Calculated properties

r²SCAN gives Fe$_3$CoAl$_6$ [P4/mmm] (remark: the magnetic order is undecided) a lead of parallel spins over the best other order of -48 meV per magnetic atom.